First-principles data

Crystal, Symmetry, Method, Remark, Result
Sc₂ZrMoN₄, Pmmn, r²SCAN, -, conventional cell volume (Z = 2) 175.4 Å³
Ag₂PdO₂, Immm, HSE06+D3, -, cell volume 131.9 Å³; number of atoms in the cell 10; volume per atom 13.19 Å³
Na₆Cl₅I, Cmmm, GGA-PBEsol, -, unit cell volume (Z = 2) 578.5 Å³
FeCo₂Ni₂Al₃, Fmmm, r²SCAN, -, cell volume V 372.5 Å³; number of atoms in the cell 32
β-cristobalite silicon dioxide, I4̄2d, PBEsol+D3, doubtful: it relaxed to a cell whose proportions differ from the given one's by over 8%, unit cell volume (12 atoms) 156.4 Å³; volume per atom 13.03 Å³
TaPt₂Al₃, P4/mmm, GGA-PBEsol, -, unit cell volume (6 atoms) 89.83 Å³
Bi₂Cd₃O₆, P1̄, r²SCAN, -, cell volume V 180.0 Å³; number of atoms in the cell 11
Ta₃Ir₅, Cmmm, r²SCAN+rVV10, -, unit cell volume (Z = 2) 244.6 Å³; volume per atom 15.29 Å³
WMoS₃Se, P3m1, GFN1-xTB (tight binding), doubtful: it relaxed to a cell whose proportions differ from the given one's by over 8%, unit cell volume 106.3 Å³; number of formula units Z 1
Au4Al, I4/m, HISS, -, unit-cell volume (10 atoms) 168.3 Å³
SnSi3Ge4, Amm2, GGA-PBEsol, -, unit-cell volume 368.9 Å³; number of atoms in the cell 16; volume per atom 23.06 Å³
KRb₂Cu₃P₂, R3̄m, r²SCAN+D3(BJ)-ATM, -, unit-cell volume (hexagonal axes) 589.5 Å³; number of atoms in the cell 24
CaWO4, I41/a, r²SCAN, -, unit cell volume 314.1 Å³; number of formula units Z 4
Ba₂AlNbO₆ (barium aluminum niobate), P4/mmm, MACE-MPA-0 (machine-learned potential), -, cell volume V 134.2 Å³; number of atoms in the cell 10
YB4, P4/mbm, vdW-DF-cx, -, unit cell volume 201.6 Å³; number of formula units Z 4; volume per atom 10.08 Å³
MgZnSSe, P3m1, GGA-PBE, -, unit cell volume (4 atoms) 93.53 Å³
In₂AsP, P4̄m2, GGA-PBE, -, cell volume V 112.3 Å³; number of formula units Z 1; volume per atom 28.07 Å³
HgCd₄Ga₂Se₈, P2, r²SCAN+rVV10, -, unit-cell volume (Z = 1) 407.7 Å³
MgWO₄ (magnesium tungsten oxide), C2/m, r²SCAN, -, unit-cell volume (48 atoms) 643.7 Å³
SnSi₄O₉, C2, r²SCAN, -, cell volume V 312.4 Å³; number of formula units Z 2
Ag2CdSiSe3S, Cm, r²SCAN+rVV10, -, volume of the unit cell 389.4 Å³; number of atoms in the cell 16
HgGaAlS₃Se, P1, LDA, -, volume of the unit cell 155.3 Å³; number of atoms in the cell 7; volume per atom 22.19 Å³
Hf₂AlN, R3̄m, MS-B86bl, -, unit-cell volume (hexagonal axes) 188.4 Å³; number of formula units Z 3
Ag3V2F14, P3, r²SCAN+U, -, conventional cell volume (19 atoms) 301.5 Å³